Calculated properties

Q: What does optPBE-vdW give for KLuO2 in P63/mmc?
A: The unit cell volume (8 atoms) is 125.3 Å³.

Q: What does r2SCAN give for Hf₃Si₂ in P4/mbm, no. 127?
A: The volume of the conventional unit cell is 178.8 Å³ and the number of atoms in the cell is 10.

Task: estimate the rVV10 result for Li₂TeSeO₆F₂ in Cm, no. 8.
Answer: unit cell volume (24 atoms) 341.1 Å³ and volume per atom 14.21 Å³

Task: estimate the PBEsol result for BaSrMg₅Au₅ in Pmmm, no. 47.
Answer: volume of the unit cell (Z = 1) 269.8 Å³

Task: estimate the PBEsol result for FeCoPt4Ni2 in I4/mmm.
Answer: unit cell volume (16 atoms) 208.0 Å³

Q: What does r²SCAN+rVV10 give for GeTeBr in C2/m, no. 12?
A: The unit cell volume (Z = 4) is 377.3 Å³.

Task: estimate the PBE result for alpha-lithium gallium oxide in R-3m, no. 166.
Answer: unit cell volume (hexagonal axes, 12 atoms) 109.8 Å³

Q: What does r2SCAN give for ThRhSb in P6₃mc, no. 186?
A: The cell volume is 142.6 Å³ and the number of atoms in the cell is 6.

Task: estimate the r²SCAN+rVV10 result for Sm₂Te₅ in Cmcm, no. 63.
Answer: unit cell volume 849.0 Å³ and number of atoms in the cell 28

Q: What does PET-OMAD-S (machine-learned potential) give for Sr₂NiSbO₆ in Fm-3m, no. 225?
A: The volume of the unit cell is 478.4 Å³ and the number of atoms in the cell is 40.

Task: estimate the r²SCAN+U+rVV10 result for Co₃Mn₄O₁₄ in R3, no. 146.
Answer: unit cell volume (hexagonal axes, Z = 3) 644.5 Å³

Q: What does PBE give for CsNbCl₆ (cesium hexachloroniobate(V)) in P6₃mc, no. 186?
A: The volume of the unit cell is 611.7 Å³ and the number of formula units Z is 2.